Simulation summary

Within the study of adsorption in HSE06+D4 (starting from r2SCAN's structures), the (0 1 0) face of LaCu3 [Cmcm, no. 63] is found to have an adsorption energy of H by HSE06+D4 of -0.70 eV. Within the study of adsorption in HSE06+D4 (starting from r2SCAN+rVV10's structures), the (0001) face of CaZn2P2 [P-3m1, no. 164] (remark: at this coverage) is found to have an adsorption energy of H by HSE06+D4 of 1.63 eV. Within the study of adsorption in HSE06+D4 (starting from r2SCAN's structures), the (10-11) face of Cu4SbP10 [R3m, no. 160] is found to have an adsorption energy of H by HSE06+D4 of -0.33 eV, an adsorption energy of CO by HSE06+D4 of -0.90 eV and an adsorption energy of H less that of CO by HSE06+D4 of 0.57 eV.